Simulation summary

compound; space group; functional; principal component of the electric field gradient at the germanium site [×10²¹ V/m²]; asymmetry parameter η of the Ge EFG tensor; magnitude of CQ(Ge) [MHz]; Ge NQR frequency ν_NQR (highest line) [MHz]
SrMgZn2Ge2; P-3m1; r²SCAN; 0.06; 0.00; 0.303; 0.051